{"formula": "Ni(NH3)4(SCN)2", "sg": "C2/m", "xc": "r2SCAN+rVV10", "formation energy [eV per atom]": -0.28}
{"formula": "Ir3Si4 (100) (Pnma)/InN (10-10) (P6_3mc)", "xc": "r2SCAN+rVV10", "remark": "this method failed a lab check: work of separation", "work of separation [J/m²]": 3.56}
{"formula": "Sc3Co2Pd", "sg": "P4/mmm", "xc": "r2SCAN+rVV10", "density of states within about 0.4 eV of the Fermi level [states/eV per atom]": 0.375, "spin polarisation near the Fermi level [%]": 41.11, "largest spin moment on one atom [μB]": 1.234}
{"formula": "NbVRuC", "sg": "P-3m1", "xc": "r2SCAN meta-GGA", "formation energy [eV per atom]": -0.39}
{"formula": "DyMgPd", "sg": "P-62m", "xc": "r2SCAN meta-GGA", "plasma frequency [eV]": 3.43, "rms Fermi velocity [×10⁵ m/s]": 3.37, "resistivity times mean free path [×10⁻¹⁶ Ω m²]": 16.3, "lowest plasma frequency [eV]": 2.88, "highest plasma frequency [eV]": 4.32, "resistivity times mean free path along best axis [×10⁻¹⁶ Ω m²]": 10.4}
{"formula": "La2Pd3CuP4", "sg": "P-4m2", "xc": "r2SCAN meta-GGA", "mean Bader basin volume (La) [Å³]": 20.5, "mean Bader basin volume (Pd) [Å³]": 17.3, "mean Bader basin volume (Cu) [Å³]": 13.2, "mean Bader basin volume (P) [Å³]": 17.9}
{"formula": "NaMnVCl6", "sg": "P-31c", "xc": "r2SCAN+U", "theoretical band gap [eV]": 1.23}
{"formula": "Rb3VO2S2", "sg": "Fmm2", "xc": "r2SCAN+SOC", "valence spin splitting [meV]": 0.00, "conduction spin splitting [meV]": 0.00}
{"formula": "NaTlO", "sg": "Pmmn", "xc": "MACE-MPA-0 (machine-learned potential)", "remark": "doubtful: it relaxed to a cell whose proportions differ from the given one's by over 8%", "bulk modulus [GPa]": 17}
{"formula": "Fr2TlScBr6", "sg": "Fm-3m", "xc": "r2SCAN+rVV10", "mean Bader charge (Fr) [e]": 0.89, "mean Bader charge (Tl) [e]": 0.68, "mean Bader charge (Sc) [e]": 1.92, "mean Bader charge (Br) [e]": -0.73}
{"formula": "A15 Ti3Ir", "xc": "r2SCAN meta-GGA", "colour CIELAB (L*)": 84, "colour CIELAB (a*)": -1, "colour CIELAB (b*)": 9, "colour CIELAB (C*)": 9}
{"formula": "Sn4Se3Te", "sg": "Pm", "xc": "DFT-LDA", "theoretical smallest direct gap [eV]": 0.671}
{"formula": "Tl2UO6", "sg": "P321", "case": "(11-20) surface", "xc": "r2SCAN meta-GGA", "surface energy [J/m²]": 0.65}
{"formula": "Ag2MoCl6", "sg": "R-3", "xc": "r2SCAN+rVV10", "volume [Å³ per atom]": 22.7}
{"formula": "Mg2HgSe3", "sg": "Cc", "case": "mercury antisite on the magnesium site, Wyckoff site 4a, x = 0, y = 0.08, z = 0", "xc": "DD-RSH-CAM", "transition level above valence band (+2/0) [eV]": 0.56, "transition level below conduction band (+2/0) [eV]": 2.27}
{"formula": "88TiO2-12HfO2 glass (mol%)", "xc": "r2SCAN meta-GGA", "remark": "a learned potential made the glass", "static dielectric constant": 29.1}